Calculated properties

[r2SCAN+rVV10] NdRbSe2 in R-3m: hole mass (in the ab plane) = 0.54 m_e, hole mass (along c) = 3.0 m_e
[r2SCAN] jalpaite Ag3CuS2: quadrupole coupling size (S) = 6.70 MHz, highest NQR line (S) = 3.55 MHz
[r2SCAN] BeSe in P42/mnm: volume = 18.1 Å³/atom
[HSE06] O6Ta3Zr in R-3: calculated smallest direct gap = 2.197 eV